wurtzite-derived CdGeN2, H at an interstitial site (H_i) by HSE06 hybrid DFT => (0/+1) CTL above the VBM 2.25 eV, (0/+1) CTL below the CBM 0.02 eV